DFT results

r2SCAN gives Ca1 La1 Si1 (Pnma, orthorhombic) a Ca-site V_zz of -1.71 ×10²¹ V/m², an EFG asymmetry (Ca) of 0.30, a magnitude of e²qQ/h at the Ca site of 1.69 MHz, a highest NQR transition frequency for Ca of 0.358 MHz, a La-site V_zz of 8.71 ×10²¹ V/m² and an EFG asymmetry (La) of 0.43.
r2SCAN gives Sr6Pd3Ag (P21/m) an Ag-site V_zz of -6.07 ×10²¹ V/m² and an EFG asymmetry (Ag) of 0.04.
r2SCAN+rVV10 gives C4H10Cl2GaN (P21/c) a N-site V_zz of 3.58 ×10²¹ V/m², an EFG asymmetry (N) of 0.91, a magnitude of e²qQ/h at the N site of 1.77 MHz, a highest NQR transition frequency for N of 1.73 MHz, a Ga-site V_zz of 3.52 ×10²¹ V/m² and an EFG asymmetry (Ga) of 0.93.
r2SCAN predicts that Ga3 Ir1 Y2 (P63/mmc, hexagonal) has an Y-site V_zz of 1.62 ×10²¹ V/m², an EFG asymmetry (Y) of 0.00, a Ga-site V_zz of -7.46 ×10²¹ V/m², an EFG asymmetry (Ga) of 0.25, a magnitude of e²qQ/h at the Ga site of 30.9 MHz and a highest NQR transition frequency for Ga of 15.6 MHz.
r2SCAN gives CaPt2ZnGa (I-4m2) a Ca-site V_zz of 3.25 ×10²¹ V/m², an EFG asymmetry (Ca) of 0.00, a magnitude of e²qQ/h at the Ca site of 3.21 MHz, a highest NQR transition frequency for Ca of 0.688 MHz, a Zn-site V_zz of 0.40 ×10²¹ V/m² and an EFG asymmetry (Zn) of 0.00.
r2SCAN predicts that Fe1 Ni3 (I4/mmm, tetragonal) has a Fe-site V_zz of -1.09 ×10²¹ V/m² and an EFG asymmetry (Fe) of 0.00.
r2SCAN+U predicts that O9 Sn1 V3 (Cc, monoclinic) has a Sn-site V_zz of 1.98 ×10²¹ V/m² and an EFG asymmetry (Sn) of 0.71.
r2SCAN predicts that Ca1 F5 Sb1 (P21/c, monoclinic) has a Ca-site V_zz of 2.85 ×10²¹ V/m², an EFG asymmetry (Ca) of 0.42, a magnitude of e²qQ/h at the Ca site of 2.81 MHz, a highest NQR transition frequency for Ca of 0.590 MHz, a Sb-site V_zz of -29.3 ×10²¹ V/m² and an EFG asymmetry (Sb) of 0.19.
r2SCAN+rVV10 predicts that TlAg2GaTe4 (I-4) has a Tl-site V_zz of -2.22 ×10²¹ V/m², an EFG asymmetry (Tl) of 0.00, a Ga-site V_zz of 0.36 ×10²¹ V/m², an EFG asymmetry (Ga) of 0.00, a magnitude of e²qQ/h at the Ga site of 1.50 MHz and a highest NQR transition frequency for Ga of 0.752 MHz.
r2SCAN predicts that Am1 Ba3 O9 Sc2 (P-3m1, trigonal) has a Sc-site V_zz of 0.66 ×10²¹ V/m², an EFG asymmetry (Sc) of 0.37, a magnitude of e²qQ/h at the Sc site of 3.51 MHz and a highest NQR transition frequency for Sc of 0.742 MHz.
r2SCAN predicts that Ca2Ir3ZnGe4 (P-4m2) has a Ca-site V_zz of 1.54 ×10²¹ V/m², an EFG asymmetry (Ca) of 0.36, a magnitude of e²qQ/h at the Ca site of 1.52 MHz, a highest NQR transition frequency for Ca of 0.320 MHz, a Zn-site V_zz of 2.23 ×10²¹ V/m² and an EFG asymmetry (Zn) of 0.00.
r2SCAN gives GaF3 (Fd-3m) a Ga-site V_zz of -0.90 ×10²¹ V/m², an EFG asymmetry (Ga) of 0.00, a magnitude of e²qQ/h at the Ga site of 3.71 MHz, a highest NQR transition frequency for Ga of 1.86 MHz, a F-site V_zz of 14.1 ×10²¹ V/m² and an EFG asymmetry (F) of 0.28.
r2SCAN gives B2 F3 Gd3 O6 (C2/c, monoclinic) a B-site V_zz of 2.86 ×10²¹ V/m², an EFG asymmetry (B) of 0.10, a magnitude of e²qQ/h at the B site of 2.80 MHz and a highest NQR transition frequency for B of 1.40 MHz.
r2SCAN predicts that Pd3 Sr2 (Immm, orthorhombic) has a Sr-site V_zz of -4.74 ×10²¹ V/m², an EFG asymmetry (Sr) of 0.58, a magnitude of e²qQ/h at the Sr site of 34.9 MHz and a highest NQR transition frequency for Sr of 5.66 MHz.
r2SCAN predicts that C4 Hf8 N1 (R-3m, rhombohedral) has a N-site V_zz of -0.59 ×10²¹ V/m², an EFG asymmetry (N) of 0.00, a magnitude of e²qQ/h at the N site of 0.292 MHz and a highest NQR transition frequency for N of 0.219 MHz.
r2SCAN+rVV10 predicts that C13H14ClNO2S2 (P21, monoclinic) has a N-site V_zz of -7.41 ×10²¹ V/m², an EFG asymmetry (N) of 0.12, a magnitude of e²qQ/h at the N site of 3.66 MHz, a highest NQR transition frequency for N of 2.85 MHz, a Cl-site V_zz of 34.2 ×10²¹ V/m² and an EFG asymmetry (Cl) of 0.12.
r2SCAN+rVV10 gives Fr2 Li1 S4 V1 (Fddd, orthorhombic) a Fr-site V_zz of 5.02 ×10²¹ V/m², an EFG asymmetry (Fr) of 0.61, a Li-site V_zz of -0.055 ×10²¹ V/m², an EFG asymmetry (Li) of 0.34, a magnitude of e²qQ/h at the Li site of 0.053 MHz and a highest NQR transition frequency for Li of 0.027 MHz.
r2SCAN gives In4 Ir1 Y1 (Cmcm, orthorhombic) an Y-site V_zz of 8.41 ×10²¹ V/m² and an EFG asymmetry (Y) of 0.19.
r2SCAN gives Mo2 Sc1 (Fd-3m, cubic) a Sc-site V_zz of 0.00 ×10²¹ V/m², a Mo-site V_zz of -2.19 ×10²¹ V/m², an EFG asymmetry (Mo) of 0.00, a magnitude of e²qQ/h at the Mo site of 1.17 MHz and a highest NQR transition frequency for Mo of 0.350 MHz.
r2SCAN+rVV10 predicts that Rh1 S3 Sn1 (P21/m, monoclinic) has a Rh-site V_zz of 3.06 ×10²¹ V/m², an EFG asymmetry (Rh) of 0.40, a Sn-site V_zz of -4.38 ×10²¹ V/m² and an EFG asymmetry (Sn) of 0.18.
r2SCAN+rVV10 gives C22H16F6O2S2 (P-1) an O-site V_zz of 17.8 ×10²¹ V/m², an EFG asymmetry (O) of 0.67, a magnitude of e²qQ/h at the O site of 11.0 MHz, a highest NQR transition frequency for O of 3.08 MHz, a S-site V_zz of -28.2 ×10²¹ V/m² and an EFG asymmetry (S) of 0.63.
r2SCAN+rVV10 predicts that Cd2ZnTe3 (Cc) has a Zn-site V_zz of -0.33 ×10²¹ V/m², an EFG asymmetry (Zn) of 0.50, a magnitude of e²qQ/h at the Zn site of 0.978 MHz and a highest NQR transition frequency for Zn of 0.281 MHz.
r2SCAN gives Hf3Ni4Bi2Sb2 (I-42m) a Ni-site V_zz of -2.78 ×10²¹ V/m², an EFG asymmetry (Ni) of 0.60, a magnitude of e²qQ/h at the Ni site of 10.9 MHz, a highest NQR transition frequency for Ni of 5.76 MHz, a Bi-site V_zz of -24.2 ×10²¹ V/m² and an EFG asymmetry (Bi) of 0.32.
r2SCAN predicts that La2 Mg1 Mn1 Se5 (Cmc21, orthorhombic) has a Mg-site V_zz of -0.73 ×10²¹ V/m², an EFG asymmetry (Mg) of 0.51, a magnitude of e²qQ/h at the Mg site of 3.52 MHz, a highest NQR transition frequency for Mg of 1.01 MHz, a Mn-site V_zz of 4.35 ×10²¹ V/m² and an EFG asymmetry (Mn) of 0.11.